DFT results

r2SCAN meta-GGA predicts that Sn2Ag2Sr2Ba [R-3m] has an electric field gradient Vzz at Ba of -0.16 ×10²¹ V/m², an asymmetry parameter of the electric field gradient at Ba of 0.00, an abs(CQ) for Ba of 0.899 MHz, a position of the highest-frequency peak in the barium NQR spectrum of 0.449 MHz, an electric field gradient Vzz at Sr of 3.02 ×10²¹ V/m² and an asymmetry parameter of the electric field gradient at Sr of 0.00.
HSE06 hybrid DFT gives a P_Te center (site 3 of 3) in Zr5Te6 [P-3m1] (1 in 18) a density of states within about 0.4 eV of the Fermi energy of 0.388 states/eV per atom.
r2SCAN+U predicts that CoPtCrO6 [C2/c] has a magnetic moment per atom of 0.33 μB/atom.
r2SCAN+rVV10 gives Ba5P2O2 [Ima2] an rms atomic displacement of barium per Cartesian direction at 298 K of 0.133 Å, an rms atomic displacement of phosphorus per Cartesian direction at 298 K of 0.132 Å and an rms atomic displacement of oxygen per Cartesian direction at 298 K of 0.141 Å.
r2SCAN meta-GGA predicts that Sc8CAs3Se3 [R-3m] has an average Bader charge of Sc of 1.60 e, an average Bader charge of C of -2.37 e, an average Bader charge of As of -1.92 e and an average Bader charge of Se of -1.56 e.
HSE06 hybrid DFT predicts that KCo4P3O12 [Pnnm] has a computed smallest direct gap of 4.61 eV.
r2SCAN+rVV10 gives UTl2S2Br4 [C2/m] an average volume per atom of 30.7 Å3/atom.
r2SCAN meta-GGA predicts that AuSrF6 [P-1] has a NN Au–F separation of 1.94 Å and a NN Sr–F separation of 2.56 Å.
DD-RSH-CAM gives a H_i center in Sm2O2CN2 [P-3m1] (remark: 4f levels left out) an ε(-1/+1) − Ev of 3.64 eV and an Ec − ε(-1/+1) of 2.46 eV.
CHGNet 0.3.0 (machine-learned potential) predicts that SnPbS2 [R-3m] (+0.5% biaxial strain in the (0001) plane) has an E_strained − E_unstrained of 0.077 meV/atom and a mean in-plane normal stress in the tension-positive convention of 0.096 GPa.
r2SCAN+rVV10 gives TlCrGeSe3 [P21/m] a CBM effective mass of 0.57 m_0.
OFR2 gives CoFeCrSi [F-43m] (remark: doubtful) a density of states within about 0.2 eV of the Fermi energy of 0.653 states/eV per atom, a mean Fermi speed of 1.932 10⁵ m/s, a spin polarization P close to the Fermi level of 60.97 % and a highest spin magnetic moment among all atomic sites of 2.505 Bohr magnetons.
r2SCAN meta-GGA predicts that Cu2PtSc [I4/mmm] has a Sc 3d PDOS per atom integrated over occupied states of 2.0, a centre of gravity of the occupied Sc 3d states with respect to the Fermi energy of -3.05 eV, a Pt 5d PDOS per atom integrated over occupied states of 9.1, a centre of gravity of the occupied Pt 5d states with respect to the Fermi energy of -3.83 eV, a Cu 3d PDOS per atom integrated over occupied states of 9.7 and a centre of gravity of the occupied Cu 3d states with respect to the Fermi energy of -3.04 eV.
r2SCAN+rVV10 gives GeAsTe3 [P-31m] a vibrational free energy F_vib at T = 50 K of 19 meV/atom, a vibrational free energy F_vib at T = 100 K of 12 meV/atom, a vibrational free energy F_vib at T = 200 K of -18 meV/atom, a vibrational free energy F_vib at T = 298 K of -59 meV/atom, a vibrational free energy F_vib at T = 600 K of -229 meV/atom and a vibrational free energy F_vib at T = 1000 K of -514 meV/atom.
optB86b-vdW predicts that HfGe7F32 [I-43m] (no spin) has a mass per unit volume of 3.46 g cm⁻³.
r2SCAN+rVV10 gives C3H7NS [P2_12_12_1] an electric field gradient Vzz at N of -5.94 ×10²¹ V/m², an asymmetry parameter of the electric field gradient at N of 0.09, an abs(CQ) for N of 2.94 MHz, a position of the highest-frequency peak in the nitrogen NQR spectrum of 2.27 MHz, an electric field gradient Vzz at S of -18.3 ×10²¹ V/m² and an asymmetry parameter of the electric field gradient at S of 0.92.